Computed values

crystal	symmetry	case	theory	a-axis lattice constant [angstrom]	lattice parameter c [angstrom]	mean dopant–neighbour distance over the 6 closest atoms [angstrom]	lattice volume change on a per-atom basis [%]
Sn₄Ge₂STe₅	P3m1	Cl(Te) defect (site 5 of 5), 1 in 20	r2SCAN	4.303	22.47	3.255	-0.430